r2SCAN+U run on WTa2O6 in P4_2/mnm finished: hull distance = 150 meV per atom, mass density = 9.98 g cm⁻³
r²SCAN run on Ni2NdAs2 in I4/mmm finished: N_5d(E_F) of Nd in states/(eV·Nd atom) = 0.38, N_3d(E_F) of Ni in states/(eV·Ni atom) = 0.44, N_4s(E_F) of As in states/(eV·As atom) = 0.027, N_4p(E_F) of As in states/(eV·As atom) = 0.21
r²SCAN run on Sn3PdBa in I4mm finished: temperature coefficient of resistance (TCR) at 300 K = 0.35 % per K, ρ(77 K) = 4.1 μΩ cm, 8 nm wire resistivity at 300 K along the best of three axes = 37 μΩ cm, current-weighted electron mean free path at 300 K = 11 nm, Drude momentum relaxation time at 300 K = 12 fs, κ_e (Wiedemann–Franz, 300 K) = 37 W/(m·K)
r2SCAN+U+rVV10 run on vivianite-type Ni3(PO4)2·8H2O finished: one-dimensional rms displacement of Ni atoms at 298 K = 0.080 Å, one-dimensional rms displacement of H atoms at 298 K = 0.157 Å, one-dimensional rms displacement of P atoms at 298 K = 0.073 Å, one-dimensional rms displacement of O atoms at 298 K = 0.098 Å
r2SCAN+U run on PuBaO2 in R-3m finished: net spin moment = 0.0 μ_B/atom
r2SCAN+rVV10 shifted to the HSE06 gap run on AuRbSe in Pmma finished: calculated absorption onset relative to the band gap = 0.30 eV, energy at which direct absorption first reaches 10 per micrometre = 2.34 eV, α at 589 nm (direct transitions only) = 0.021 per μm, limiting efficiency of a 0.5-micrometre-thick solar cell based on the direct absorption spectrum = 16.3 %
r²SCAN run on SrMgPt2Ga4 in Amm2 finished: mean Bader charge on strontium atoms = 1.33 e, mean Bader charge on magnesium atoms = 1.58 e, mean Bader charge on platinum atoms = -1.68 e, mean Bader charge on gallium atoms = 0.11 e
r²SCAN run on L21 AlZnCu2 in Fm-3m finished: density of states at the Fermi level = 0.17 per eV per atom
HSE06 run on Nb3TeI7 in P3m1, O on the I site, crystallographic site 3d, (x, y, z) = (0.83, 0.17, 0.74) finished: charge-state transition level (+/0) referenced to the VBM = 0.37 eV, charge-state transition level (+/0) under the CBM = 0.80 eV, charge-state transition level (0/−) referenced to the VBM = 1.01 eV, charge-state transition level (0/−) under the CBM = 0.16 eV
r²SCAN run on AlBa3P3 in Cmce finished: mass density = 4.11 g cm⁻³, ΔE vs. competing phases = -38 meV per atom, E_coh = 4.08 eV/atom
r²SCAN run on PtMo6Ge in Pm-3 finished: reflectance at 450 nm = 62 %, reflectance at 550 nm = 66 %, reflectance at 633 nm = 64 %, reflectance at 650 nm = 63 %
r²SCAN run on SrCaYBiO6 in P-1 finished: static dielectric constant κ = 22